Computed values

Imma SiB3(010) on I-42d CuGaSe2(101) | r2SCAN+rVV10 with HSE06 band edges | valence band offset ΔE_v (positive if lower in the substrate) -0.618 eV | conduction band offset ΔE_c (positive if lower in the substrate) 0.208 eV
Zn2EuP2 (space group No. 164) | r²SCAN | theoretical band gap E_g of the nonmetallic spin channel 1.14 eV
ZrHf2N (space group No. 65) | r²SCAN | atomic volume 18 A^3/atom
Ta3MoC4 (space group Pm-3m) | HSE06 | formation energy -0.5 eV atom⁻¹
B11 AuTi, Mo(Ti), 1 of 16 replaced | PBEsol | mean density of states in a window of roughly ±0.4 eV centred on E_F 0.619 states/eV per atom
amorphous Ta45Te55 oxide | r2SCAN+rVV10 (remark: a learned potential made the glass) | Born effective charge averaged over O atoms -2.35 e | Born effective charge averaged over Ta atoms 6.43 e | Born effective charge averaged over Te atoms 4.32 e
SrVO6P (space group No. 14), T/K = 300 | r²SCAN | frequency ω at which the normalized cumulative κ_L of 100 nm grains reaches 50% 63 cm⁻¹ | frequency ω at which the normalized cumulative κ_L of 100 nm grains reaches 90% 195 cm⁻¹
HfMgSiO5 (space group No. 9), at 8 gigapascals | r²SCAN | frequency of the lowest Γ-point optical mode (negative values denote imaginary frequencies) 57.33 cm⁻¹ | average ε_∞ 3.227 | n_avg (long-wavelength limit, mean over directions) 1.796
Ga3CuY (space group No. 107) | r²SCAN | mean imaginary dielectric constant ε₂ due to interband transitions at wavelengths of 800 to 2500 nm 37
LiScSiO4 (space group Pnma), holes | HSE06+SOC | maximum PF/τ at 300 K 21 ×10¹⁰ W/(m K² s) | maximum PF/τ at 600 K 29 ×10¹⁰ W/(m K² s) | maximum PF/τ at 900 K 32 ×10¹⁰ W/(m K² s)
MnZnCl6 (space group No. 162) | r2SCAN+U+rVV10 | magnetic moment 0.0 μ_B/atom
Ag4SbBi (space group No. 216) | PBEsol | atomic volume 20 A^3/atom
Zr3K2OF12 (space group No. 166) | r2SCAN shifted to the HSE06 gap | direct absorption onset at α = 1 μm⁻¹ 7.66 eV | theoretical absorption onset relative to the band gap 0.01 eV | direct absorption onset at α = 10 μm⁻¹ 7.66 eV | direct optical absorption coefficient α at λ = 589 nm 0.00 per μm | ideal solar conversion efficiency of a 0.5 micron thick PV cell without phonon-assisted absorption 0.0 %
CuCaP2O7 (space group No. 14) | HSE06 | max abs(m) in Cu atomic spheres 0.79 Bohr magnetons
Fe6MgSc12 (space group No. 204) | r²SCAN | EFG asymmetry parameter η at the Fe site 0.56
InGa4P5 (space group I-4m2) | r²SCAN | frequency of the lowest Γ-point optical mode (negative values denote imaginary frequencies) 65.87 cm⁻¹ | average ε_∞ 9.492 | n_avg (long-wavelength limit, mean over directions) 3.081